Simulation summary

We ran r2SCAN+rVV10 on ordered Sn0.5Ge0.5Se [Pmc21] and found that its calculated direct band gap with SOC is 1.17 eV.
When AsAuCsRb [Ama2] is calculated with r2SCAN+rVV10, the distance to the convex hull is 7 meV/atom, the cohesion energy is 2.72 eV/atom, the theoretical density is 6.03 g/cm3 and the formation energy E_f calculated with spin–orbit coupling (SOC) is -0.592 eV/atom.
When the (001) surface plane of LiC6O5N2H5 [P21/m] is calculated with r2SCAN+rVV10, the surface electron affinity χ from a semilocal functional is 3.87 eV and the surface ionization potential (semilocal DFT) is 6.62 eV.
We ran DFT (r2SCAN) on K2Cd(CO3)2 [R-3m] and found that its number of 2p electrons per oxygen atom in filled states is 4.9 and its occupied O 2p band centre relative to the VBM is -3.19 eV.